First-principles data

With HSE06 + spin-orbit coupling, we obtain for electrons in the conduction band of Ba3 S1 Se2 (space group Immm) a maximum PF/τ at 300 K of 10 ×10¹⁰ W/(m K² s), a maximum PF/τ at 600 K of 27 ×10¹⁰ W/(m K² s) and a maximum PF/τ at 900 K of 49 ×10¹⁰ W/(m K² s).

Calculations on electrons in the conduction band of Au1 I1 (space group P4_2/ncm) with HSE06 + spin-orbit coupling yield a maximum PF/τ at 300 K of 18 ×10¹⁰ W/(m K² s), a maximum PF/τ at 600 K of 48 ×10¹⁰ W/(m K² s) and a maximum PF/τ at 900 K of 75 ×10¹⁰ W/(m K² s).

With HSE06 + spin-orbit coupling, we obtain for hole carriers in Au2 S1 Se1 (space group Cm) a maximum PF/τ at 300 K of 9.4 ×10¹⁰ W/(m K² s), a maximum PF/τ at 600 K of 27 ×10¹⁰ W/(m K² s) and a maximum PF/τ at 900 K of 48 ×10¹⁰ W/(m K² s).

Calculations on electrons in the conduction band of Br3 Nb1 Se1 (space group P2/c) with r2SCAN + spin-orbit coupling (remark: The undoped crystal's own electrons and holes change the coefficient by 10 μV/K or more up to 10¹⁹ per cm³ at 900 K, and the second set's often at heavier doping and lower temperature too. Those values hang on the gap, and on giving electrons and holes the same relaxation time. r2SCAN usually makes a gap too narrow. HSE06 gives these bands a gap of 1.68 eV) yield a maximum PF/τ at 300 K of 7.4 ×10¹⁰ W/(m K² s), a maximum PF/τ at 600 K of 11 ×10¹⁰ W/(m K² s) and a maximum PF/τ at 900 K of 12 ×10¹⁰ W/(m K² s).

Calculations on electrons in LiBa2AlS4 (space group P21/m) with r2SCAN + spin-orbit coupling yield a maximum PF/τ at 300 K of 3.3 ×10¹⁰ W/(m K² s), a maximum PF/τ at 600 K of 9.2 ×10¹⁰ W/(m K² s) and a maximum PF/τ at 900 K of 17 ×10¹⁰ W/(m K² s).

With r2SCAN + spin-orbit coupling, we obtain for electrons in the conduction band of La3 O6 Sc1 (space group R-3) a maximum PF/τ at 300 K of 11 ×10¹⁰ W/(m K² s), a maximum PF/τ at 600 K of 19 ×10¹⁰ W/(m K² s) and a maximum PF/τ at 900 K of 24 ×10¹⁰ W/(m K² s).

With HSE06 + spin-orbit coupling, we obtain for electrons in the conduction band of SnH5C2PO3 (space group Cc) a maximum PF/τ at 300 K of 6.3 ×10¹⁰ W/(m K² s), a maximum PF/τ at 600 K of 12 ×10¹⁰ W/(m K² s) and a maximum PF/τ at 900 K of 16 ×10¹⁰ W/(m K² s).

With r2SCAN + spin-orbit coupling, we obtain for electrons in the conduction band of half-Heusler NdPdBi (remark: The undoped crystal's own electrons and holes change the coefficient by 10 μV/K or more up to 10¹⁹ per cm³ at 300 K, up to 10²⁰ at 600 K and up to 10²⁰ at 900 K, and the second set's often at heavier doping and lower temperature too. Those values hang on the gap, and on giving electrons and holes the same relaxation time. In the DFT code and without spin-orbit coupling, HSE06 gives these bands a gap of 0.35 eV) a maximum PF/τ at 300 K of 20 ×10¹⁰ W/(m K² s), a maximum PF/τ at 600 K of 50 ×10¹⁰ W/(m K² s) and a maximum PF/τ at 900 K of 84 ×10¹⁰ W/(m K² s).

With HSE06 + spin-orbit coupling, we obtain for hole carriers in pyrostilpnite (Ag3SbS3) a maximum PF/τ at 300 K of 14 ×10¹⁰ W/(m K² s), a maximum PF/τ at 600 K of 22 ×10¹⁰ W/(m K² s) and a maximum PF/τ at 900 K of 26 ×10¹⁰ W/(m K² s).

With r2SCAN + spin-orbit coupling, we obtain for hole carriers in palmierite-type Ba3Nb2O8 a maximum PF/τ at 300 K of 24 ×10¹⁰ W/(m K² s), a maximum PF/τ at 600 K of 25 ×10¹⁰ W/(m K² s) and a maximum PF/τ at 900 K of 22 ×10¹⁰ W/(m K² s).

With HSE06 + spin-orbit coupling, we obtain for electrons in Ag2Ga2TeS3 (space group C2) a maximum PF/τ at 300 K of 1.6 ×10¹⁰ W/(m K² s), a maximum PF/τ at 600 K of 4.5 ×10¹⁰ W/(m K² s) and a maximum PF/τ at 900 K of 7.9 ×10¹⁰ W/(m K² s).

With r2SCAN + spin-orbit coupling, we obtain for hole carriers in Ca1 F8 Mg2 Zn1 (space group Cmmm) a maximum PF/τ at 300 K of 29 ×10¹⁰ W/(m K² s), a maximum PF/τ at 600 K of 32 ×10¹⁰ W/(m K² s) and a maximum PF/τ at 900 K of 32 ×10¹⁰ W/(m K² s).

Calculations on electrons in the conduction band of Bi2 Ca1 Te4 (space group R-3m) with HSE06 + spin-orbit coupling yield a maximum PF/τ at 300 K of 3.2 ×10¹⁰ W/(m K² s), a maximum PF/τ at 600 K of 9.0 ×10¹⁰ W/(m K² s) and a maximum PF/τ at 900 K of 15 ×10¹⁰ W/(m K² s).

Calculations on electrons in the conduction band of In2 Sb4 Sn1 Zn1 (space group I-42m) with HSE06 + spin-orbit coupling yield a max. power factor/τ (Seebeck magnitude ≥ 100 μV/K, T = 300 K) of 0.51 ×10¹⁰ W/(m K² s) and a max. power factor/τ (Seebeck magnitude ≥ 100 μV/K, T = 600 K) of 14 ×10¹⁰ W/(m K² s).

Calculations on holes in CaTi4O9 (space group P4/n) with r2SCAN + spin-orbit coupling yield a maximum PF/τ at 300 K of 18 ×10¹⁰ W/(m K² s) and a maximum PF/τ at 900 K of 20 ×10¹⁰ W/(m K² s).

Calculations on holes in CaAl2TiO6 (space group C2/c) with r2SCAN + spin-orbit coupling (remark: The holes are so heavy that they may hop rather than move in bands, which the calculation assumes) yield a maximum PF/τ at 300 K of 6.2 ×10¹⁰ W/(m K² s), a maximum PF/τ at 600 K of 7.1 ×10¹⁰ W/(m K² s) and a maximum PF/τ at 900 K of 7.9 ×10¹⁰ W/(m K² s).

Calculations on electrons in Cd2SnGeP4 (space group I-4) with HSE06 + spin-orbit coupling yield a max. power factor/τ (Seebeck magnitude ≥ 100 μV/K, T = 300 K) of 1.2 ×10¹⁰ W/(m K² s) and a max. power factor/τ (Seebeck magnitude ≥ 100 μV/K, T = 600 K) of 3.4 ×10¹⁰ W/(m K² s).

With r2SCAN + spin-orbit coupling, we obtain for electrons in the conduction band of Al1 Li3 N2 (space group Ia-3) a maximum PF/τ at 300 K of 8.1 ×10¹⁰ W/(m K² s), a maximum PF/τ at 600 K of 23 ×10¹⁰ W/(m K² s) and a maximum PF/τ at 900 K of 42 ×10¹⁰ W/(m K² s).

Calculations on hole carriers in Cu2 Se1 Si1 Te2 (space group Cmc2_1) with r2SCAN + spin-orbit coupling (remark: The undoped crystal's own electrons and holes change the coefficient by 10 μV/K or more up to 10¹⁹ per cm³ at 600 K and up to 10²⁰ at 900 K, and the second set's often at heavier doping and lower temperature too. Those values, of which some even have their sign reversed, hang on the gap, and on giving electrons and holes the same relaxation time. r2SCAN usually makes a gap too narrow. HSE06 gives these bands a gap of 0.94 eV) yield a maximum PF/τ at 300 K of 11 ×10¹⁰ W/(m K² s), a maximum PF/τ at 600 K of 25 ×10¹⁰ W/(m K² s) and a maximum PF/τ at 900 K of 38 ×10¹⁰ W/(m K² s).

With HSE06 + spin-orbit coupling, we obtain for hole carriers in cubic perovskite AgNbO3 a maximum PF/τ at 300 K of 18 ×10¹⁰ W/(m K² s), a maximum PF/τ at 600 K of 51 ×10¹⁰ W/(m K² s) and a maximum PF/τ at 900 K of 74 ×10¹⁰ W/(m K² s).

With HSE06 + spin-orbit coupling, we obtain for hole carriers in Ni3 Sb4 Zr3 (space group I-43d) a maximum PF/τ at 300 K of 19 ×10¹⁰ W/(m K² s), a maximum PF/τ at 600 K of 38 ×10¹⁰ W/(m K² s) and a maximum PF/τ at 900 K of 46 ×10¹⁰ W/(m K² s).

With r2SCAN + spin-orbit coupling, we obtain for electrons in the conduction band of Ag2 B1 Ga1 S4 (space group I-4) a max. power factor/τ (Seebeck magnitude ≥ 100 μV/K, T = 600 K) of 5.1 ×10¹⁰ W/(m K² s) and a max. power factor/τ (Seebeck magnitude ≥ 100 μV/K, T = 900 K) of 10 ×10¹⁰ W/(m K² s).

With r2SCAN + spin-orbit coupling, we obtain for electrons in the conduction band of La6 O12 U1 (space group R-3) (remark: The electrons are so heavy that they may hop rather than move in bands, which the calculation assumes) a maximum PF/τ at 300 K of 0.27 ×10¹⁰ W/(m K² s), a maximum PF/τ at 600 K of 0.14 ×10¹⁰ W/(m K² s) and a maximum PF/τ at 900 K of 0.094 ×10¹⁰ W/(m K² s).

Calculations on electrons in Rb2CO3 (space group P21/c) with r2SCAN + spin-orbit coupling yield a maximum PF/τ at 300 K of 3.1 ×10¹⁰ W/(m K² s), a maximum PF/τ at 600 K of 8.8 ×10¹⁰ W/(m K² s) and a maximum PF/τ at 900 K of 16 ×10¹⁰ W/(m K² s).